Task: estimate the r²SCAN result for molybdenum cobalt silicide (MoCoSi) (Pnma).
Answer: unit-cell volume (12 atoms) 148.5 Å³

Q: What does HSE06 give for Ga₄SnSb₂Te (I-4)?
A: The unit-cell volume is 472.3 Å³ and the number of atoms in the cell is 16.

Q: What does rVV10 give for molybdenum tin oxide (MoSnO₂) (C2/m)?
A: The unit-cell volume is 121.0 Å³ and the number of formula units Z is 2.

Task: estimate the r²SCAN result for calcium manganese gallium germanide (Ca₃MnGa₃Ge₂) (P-62m).
Answer: unit-cell volume (Z = 1) 186.8 Å³

Q: What does PBEsol give for ordered PdGe₁.₅Si₀.₅ (Aem2)?
A: The unit-cell volume is 400.2 Å³ and the number of atoms in the cell is 24.

Q: What does MACE-MPA-0+D3(BJ) (machine-learned potential) give for GeCSi₂O₈ (P3)?
A: The unit-cell volume (Z = 1) is 167.4 Å³ and the volume per atom is 13.95 Å³.

Q: What does r²SCAN give for intermetallic Y₄HfPt₅ (P4/mmm)?
A: The unit-cell volume (10 atoms) is 205.8 Å³ and the volume per atom is 20.58 Å³.

Q: What does r²SCAN give for hafnium titanium silicide (HfTiSi₄) (Amm2)?
A: The unit-cell volume is 182.4 Å³ and the number of formula units Z is 2.

Task: estimate the PBEsol result for intermetallic CoPtNi₂ (I4/mmm).
Answer: unit-cell volume 93.62 Å³ and number of atoms in the cell 8

Task: estimate the PBEsol result for ordered Sc₀.₄In₀.₂Ga₀.₄N (Imm2).
Answer: unit-cell volume 215.9 Å³, number of atoms in the cell 20 and volume per atom 10.79 Å³

Task: estimate the PBEsol result for calcium copper titanium oxide (CaCu₃Ti₄O₁₂) (Im-3).
Answer: unit-cell volume (40 atoms) 399.2 Å³

Task: estimate the HISS result for intermetallic CaAg₄Zn₂ (I4/mmm).
Answer: unit-cell volume 265.3 Å³, number of formula units Z 2 and volume per atom 18.95 Å³

Task: estimate the LDA result for HfWZr2Si4 (Pm).
Answer: unit-cell volume (8 atoms) 127.2 Å³

Task: estimate the PBE result for Pt4AgLiIn2 (P4/mmm).
Answer: unit-cell volume 132.9 Å³ and number of formula units Z 1

Q: What does rev-vdW-DF2 give for Ta(NS₂)₈(AsF₆)₇F₆ (C2/m)?
A: The unit-cell volume is 2568 Å³ and the number of atoms in the cell is 160.

Q: What does BLYP+D3 give for ordered CsMgBr₁.₅I₁.₅ (P-6m2)?
A: The unit-cell volume is 396.9 Å³ and the number of atoms in the cell is 10.

Q: What does r2SCAN+U give for Al2VO4 (I-42d)?
A: The unit-cell volume is 1074 Å³, the number of atoms in the cell is 112 and the volume per atom is 9.590 Å³.

Task: estimate the r²SCAN result for Ru2SiTe4 (Fd-3m).
Answer: unit-cell volume (56 atoms) 1417 Å³

Q: What does r²SCAN give for Zr2TaAlB8 (P6/mmm)?
A: The unit-cell volume (12 atoms) is 114.5 Å³ and the volume per atom is 9.540 Å³.

Q: What does HSE06 give for intermetallic Fe₆Co₄NiPd (C2/m) (remark: doubtful: it relaxed to a cell whose proportions differ from the given one's by over 8%)?
A: The unit-cell volume is 298.5 Å³ and the number of formula units Z is 2.

Q: What does r²SCAN give for cerium zirconium sulfide (CeZr₄S₈) (R-3m)?
A: The unit-cell volume (hexagonal axes) is 924.3 Å³ and the number of formula units Z is 3.

Q: What does r²SCAN give for nickel zirconium nitride (NiZr₂N₂) (I4/mmm)?
A: The unit-cell volume is 120.7 Å³ and the number of atoms in the cell is 10.

Task: estimate the r²SCAN result for lithium cobalt phosphide (LiCo₂P₂) (I4/mmm).
Answer: unit-cell volume 122.5 Å³ and number of formula units Z 2

Q: What does PBE give for ZrCu (Pm-3m)?
A: The unit-cell volume is 35.04 Å³ and the number of formula units Z is 1.